ScPd2In2 (P-3m1) by DFT (r2SCAN) => lowest principal value of ρe-ph at room temperature from the r2SCAN functional 6.36 μΩ-cm, r2SCAN electrical resistivity anisotropy ratio (max/min) 2.19, phonon-limited resistivity at 77 K from the Ziman formula (r2SCAN) 1.78 μΩ-cm, temperature coefficient of resistivity (TCR) due to electron-phonon scattering at room temperature, calculated with r2SCAN 0.354 % per K, electron transport lifetime τtr at room temperature (Drude model, r2SCAN) 21.8 fs, plasma energy ħω_p (r2SCAN) 4.74 eV
Ni3PtZn4 (Pmmm) by DFT (r2SCAN) => lowest principal value of ρe-ph at room temperature from the r2SCAN functional 3.09 μΩ-cm, r2SCAN electrical resistivity anisotropy ratio (max/min) 2.18, phonon-limited resistivity at 77 K from the Ziman formula (r2SCAN) 0.76 μΩ-cm, temperature coefficient of resistivity (TCR) due to electron-phonon scattering at room temperature, calculated with r2SCAN 0.358 % per K, plasma energy ħω_p (r2SCAN) 6.09 eV, r2SCAN square-wire resistivity ρ (w = 8 nm, T = 300 K) 11.5 μΩ-cm